DFT results

Cu (space group Fm-3m) was studied in MACE-MPA-0 (machine-learned potential), where its unit-cell volume (4 atoms) equals 48.22 Å³ and its volume per atom equals 12.06 Å³.

VPtGeSi (space group P4mm, No. 99) was studied in r2SCAN, where its unit-cell volume (4 atoms) equals 57.96 Å³ and its volume per atom equals 14.49 Å³.

Within rVV10, GaAl3N3Sb (space group P3m1) is found to have a unit-cell volume of 120.3 Å³ and a number of formula units Z of 1.

Within PET-OMat-S+D3(BJ) (machine-learned potential), Ba2Cu4Sn2SeS5Te2 (space group P1) is found to have a unit-cell volume (16 atoms) of 402.4 Å³.

Mo₂S₂SeTe (space group P3m1, No. 156) was studied in rVV10, where its unit-cell volume equals 125.5 Å³ and its number of formula units Z equals 1.

Within r2SCAN, Fe₇Mo₂Ti₄ (space group R3̄m, No. 166) is found to have a unit-cell volume (hexagonal axes) of 529.2 Å³ and a number of formula units Z of 3.

Within PBEsol, TaCrW (space group P-4m2) is found to have a unit-cell volume of 183.5 Å³, a number of formula units Z of 4 and a volume per atom of 15.29 Å³.

Ti4Co5Pt (space group P4/mmm) was studied in SevenNet-l3i5 (machine-learned potential), where its unit-cell volume equals 132.1 Å³ and its number of formula units Z equals 1.

Within Stillinger-Weber (force field), 15R-zinc sulfide is found to have a unit-cell volume (hexagonal axes, 30 atoms) of 592.5 Å³ and a volume per atom of 19.75 Å³.

Within r2SCAN, GaAuSc₄O (space group Cmcm, No. 63) is found to have a unit-cell volume of 515.2 Å³ and a number of atoms in the cell of 28.

Within HSE06, GaInCu₂S₄ (space group I4̄, No. 82) is found to have a unit-cell volume of 324.2 Å³, a number of formula units Z of 2 and a volume per atom of 20.26 Å³.

Within r2SCAN, Be₃Co (space group Fm3̄m, No. 225) is found to have a unit-cell volume of 131.2 Å³ and a number of atoms in the cell of 16.

CuCaO₂ (space group Cmmm, No. 65) was studied in LDA+U, where its unit-cell volume (Z = 4) equals 176.4 Å³.

InNaGeO₄ (space group Pnma, No. 62) was studied in r2SCAN, where its unit-cell volume equals 356.2 Å³ and its number of formula units Z equals 4.

SrAg2GaSi (space group I4mm) was studied in HSE06, where its unit-cell volume equals 212.9 Å³ and its number of formula units Z equals 2.

YLi₃N₂ (space group P3̄m1, No. 164) was studied in r2SCAN, where its unit-cell volume equals 59.10 Å³ and its number of atoms in the cell equals 6.

Ga5P2As2Sb (space group R3m) was studied in GAM, where its unit-cell volume (hexagonal axes) equals 731.8 Å³ and its number of formula units Z equals 3.

Within r2SCAN+D3, tetragonal AuCsBr₃ perovskite is found to have a unit-cell volume of 674.4 Å³, a number of atoms in the cell of 20 and a volume per atom of 33.72 Å³.

Within PET-MAD-S 1.6 (machine-learned potential), tungsten trisulfide (space group Pm3̄m, No. 221) is found to have a unit-cell volume of 101.3 Å³ and a number of atoms in the cell of 4.

Within HSE06, Zn₅FeY (space group P4/mmm, No. 123) (remark: not the ground state) is found to have a unit-cell volume (7 atoms) of 130.5 Å³.

Be2SnF8 (space group Pbam) was studied in r2SCAN, where its unit-cell volume (22 atoms) equals 271.3 Å³.

Within PBEsol, calcium thiosilicate (space group P2₁/m, No. 11) is found to have a unit-cell volume of 300.9 Å³, a number of atoms in the cell of 14 and a volume per atom of 21.49 Å³.

Within PBEsol, SnTi (space group P6₃/mmc, No. 194) is found to have a unit-cell volume (4 atoms) of 104.4 Å³.

Within r2SCAN, Be₂Cd₃SeTe₄ (space group I4̄m2, No. 119) is found to have a unit-cell volume of 570.5 Å³ and a number of formula units Z of 2.